Simulation summary

[r2SCAN+U] Mn1 Na2 O7 P2 in P-1, #2: modulus of elasticity in shear = 31.9 GPa, modulus of elasticity = 78.6 GPa, Poisson's ratio = 0.23, volumetric mass density = 3.15 g/cm^3, hydrostatic bulk modulus = 45.9 GPa, elastic anisotropy (universal index) = 1.3
[r²SCAN] Co1 Ir2 Nb1 in Amm2, #38, 193Ir Mössbauer spectrum: average Mössbauer isomer shift (IS) referenced to iridium metal = 0.99 mm/s